First-principles data

According to r²SCAN, MnCo2InC (P4/mmm) has an energy above hull (E_hull) of 140 meV/atom, a cohesive energy of the solid of 4.49 eV/atom, a N(E_F) of 0.38 per eV per atom, a bare Sommerfeld coefficient of 4.45 mJ/(mol K²) and a ρ of 8.24 g cm⁻³. According to r²SCAN, LaNiZnGe2 (P4/nmm) has an energy above hull (E_hull) of 0.0 meV/atom, a cohesive energy of the solid of 4.26 eV/atom, a N(E_F) of 0.36 per eV per atom, a bare Sommerfeld coefficient of 4.25 mJ/(mol K²) and a ρ of 7.45 g cm⁻³. At the r2SCAN+rVV10 level, BaPu4S8 (C2/m) shows an energy above hull (E_hull) of 116 meV/atom, a cohesive energy of the solid of 5.16 eV/atom, a N(E_F) of 0.77 per eV per atom, a bare Sommerfeld coefficient of 23.5 mJ/(mol K²), a ρ of 5.47 g cm⁻³ and an energy of formation including the spin-orbit interaction of -1.969 eV/atom. According to r²SCAN, ZrFeSi2 (Cmce) has an energy above hull (E_hull) of 32 meV/atom, a cohesive energy of the solid of 5.53 eV/atom, a N(E_F) of 0.46 per eV per atom, a bare Sommerfeld coefficient of 4.32 mJ/(mol K²) and a ρ of 5.88 g cm⁻³. At the r²SCAN level, ScZr3Al2 (Pnma) shows an energy above hull (E_hull) of 85 meV/atom, a cohesive energy of the solid of 5.03 eV/atom, a N(E_F) of 0.71 per eV per atom, a bare Sommerfeld coefficient of 10.02 mJ/(mol K²) and a ρ of 4.94 g cm⁻³. According to r²SCAN, BaAu2Ge2 (I4/mmm) has an energy above hull (E_hull) of 47 meV/atom, a cohesive energy of the solid of 3.81 eV/atom, a N(E_F) of 0.47 per eV per atom, a bare Sommerfeld coefficient of 5.50 mJ/(mol K²), a ρ of 9.64 g cm⁻³ and an energy of formation including the spin-orbit interaction of -0.503 eV/atom. According to r²SCAN, TiCrCu4Al2 (P4/mmm) has an energy above hull (E_hull) of 61 meV/atom, a cohesive energy of the solid of 4.07 eV/atom, a N(E_F) of 0.33 per eV per atom, a bare Sommerfeld coefficient of 6.32 mJ/(mol K²) and a ρ of 6.38 g cm⁻³. According to r²SCAN, CrMn3Co4 (I4/mmm) has an energy above hull (E_hull) of 95 meV/atom, a cohesive energy of the solid of 4.07 eV/atom, a N(E_F) of 0.49 per eV per atom, a bare Sommerfeld coefficient of 9.12 mJ/(mol K²) and a ρ of 7.92 g cm⁻³.